Calculated properties

| Compound | Symmetry | Case | Functional | Remark | Bulk modulus [GPa] | experiment |
|---|---|---|---|---|---|---|
| orthorhombic Sr2Pb2CuFeO6 | No. 30 | - | r²SCAN+U | - | 83 | - |
| Y3P2Bi | P-3m1 | - | PET-OMat-S (machine-learned potential) | - | 71 | - |
| smithsonite (ZnCO3) | R-3c | on the r2SCAN structure | AFQMC, under hydrostatic pressure | in a supercell of 10 atoms, carried to the infinite crystal by the RPA | 134 | bulk modulus = 124 GPa |
| orthorhombic FeSeS | No. 31 | - | r2SCAN meta-GGA | - | 138 | - |
| tetragonal Sc2Pd8Te | No. 123 | - | r2SCAN meta-GGA | - | 147 | - |
| CsLaZnTe3 | Cmcm | - | r²SCAN+rVV10 | - | 20 | - |
| tetragonal In2GaF5 | No. 123 | - | r2SCAN meta-GGA | - | 29 | - |
| tetragonal Hf3Si2 | No. 127 | - | r2SCAN meta-GGA | - | 150 | - |
| Al2TeSe | R3m | - | MACE-MPA-0+D3(BJ) (machine-learned potential) | - | 30 | - |
| rhombohedral HfW4C5 | No. 166 | - | r2SCAN meta-GGA | - | 366 | - |
| rhombohedral Ca2BiIrO6 | No. 148 | - | r2SCAN meta-GGA | - | 128 | - |
| monoclinic H4FeO2Br2 | No. 12 | - | LDA+U | - | 36 | - |
| trigonal Cu4ZnS5 | No. 156 | - | r2SCAN meta-GGA | - | 78 | - |
| rhombohedral SrGa2PtO6 | No. 148 | - | MACE-MPA-0 (machine-learned potential) | - | 101 | - |
| trigonal BaSnGe | No. 156 | - | r2SCAN meta-GGA | - | 42 | - |
| Ti3N | P6322 | - | DFT (PBEsol) | - | 169 | - |
| Mg2Pd3Sn2 | R3m | - | r2SCAN meta-GGA | - | 103 | - |
| tetragonal WRu3 | No. 139 | - | r2SCAN meta-GGA | - | 332 | - |
| orthorhombic Y2Fe2Ir3B4 | No. 69 | - | r2SCAN meta-GGA | - | 197 | - |
| tetragonal ordered HgGe0.5Si0.5As2 | No. 82 | - | r²SCAN+rVV10 | - | 67 | - |
| orthorhombic Cd2(C4O4)(OH)2 | No. 61 | - | r²SCAN+rVV10 | - | 58 | - |
| monoclinic YNi3Zn9 | No. 12 | - | r2SCAN meta-GGA | - | 117 | - |
| tetragonal Ti2MnSi2 | No. 127 | - | r2SCAN meta-GGA | - | 135 | - |
| orthorhombic Sm2ReC2 | No. 62 | - | r2SCAN meta-GGA | - | 122 | - |
| monoclinic SrMgAl4C4 | No. 10 | - | r2SCAN meta-GGA | - | 130 | - |
| tetragonal Y4MgAg5 | No. 123 | - | r2SCAN meta-GGA | - | 70 | - |
| tetragonal MgSc4Al5 | No. 123 | - | PET-OMat-S (machine-learned potential) | - | 69 | - |
| Sr2In5Sn4 | C2/m | - | r2SCAN meta-GGA | - | 40 | - |
| dorallcharite (TlFe3(SO4)2(OH)6) | - | - | r²SCAN+U | - | 50 | - |
| monoclinic AgMnO2 | No. 12 | - | r²SCAN+U | - | 122 | - |
| SrTi3Bi4 | Fmmm | - | r²SCAN+rVV10 | - | 60 | - |
| rhombohedral BaAgInTe2 | No. 160 | - | r2SCAN meta-GGA | - | 32 | - |